Calculated properties

We ran DFT-r2SCAN on cadmium arsenate (Cd3(AsO4)2) [P2_1/c, no. 14] and found that its average Bader charge of Cd is 1.40 e, its average Bader charge of As is 2.81 e and its average Bader charge of O is -1.23 e.
We ran r2SCAN+rVV10 on Ce2Pb3Bi3 [Pmmm, no. 47] and found that its average Bader charge of Ce is 1.38 e, its average Bader charge of Pb is -0.28 e and its average Bader charge of Bi is -0.64 e.